{"compound": "V₆Ge₂B", "space_group": "P6̄2m", "method": "DFT-r2SCAN", "magnetic moment [μB per atom]": 0.00}
{"compound": "SrGaTeO6", "space_group": "P-31c", "method": "DFT-r2SCAN", "magnetic moment [μB per atom]": 0.11}
{"compound": "Ba2WO2N2", "space_group": "P21/c", "method": "DFT-r2SCAN", "magnetic moment [μB per atom]": 0.00}
{"compound": "ZrTiCr4", "space_group": "F-43m", "method": "DFT-r2SCAN", "magnetic moment [μB per atom]": 0.00}
{"compound": "rock-salt plutonium monoarsenide", "experimental value": "saturation moment per atom 0.175 μB (NaCl type, extrapolated to 0 K)", "method": "r2SCAN+rVV10", "magnetic moment [μB per atom]": 0.00}
{"compound": "Co₃NiSn₂", "space_group": "P2₁/m", "method": "DFT-r2SCAN", "magnetic moment [μB per atom]": 0.00}
{"compound": "Y₂FeSbO₇", "space_group": "Imma", "method": "r2SCAN+U", "magnetic moment [μB per atom]": 0.00}
{"compound": "Mg₃RuO₅", "space_group": "Imma", "method": "DFT-r2SCAN", "magnetic moment [μB per atom]": 0.00}